[r2SCAN+rVV10] La4GaSbN in Cmcm: energy above the convex hull = 70 meV/atom, atomization energy per atom = 5.01 eV per atom, electronic DOS g(EF) = 0.71 per eV per atom, unrenormalized Sommerfeld coefficient γ0 = 11.69 mJ/(mol K²), density = 6.32 g cm⁻³, formation energy with SOC = -1.074 eV per atom
[r²SCAN] Rh2TaIn in Pmmm: energy above the convex hull = 15 meV/atom, atomization energy per atom = 5.83 eV per atom, electronic DOS g(EF) = 0.61 per eV per atom, unrenormalized Sommerfeld coefficient γ0 = 5.80 mJ/(mol K²), density = 12.87 g cm⁻³, formation energy with SOC = -0.525 eV per atom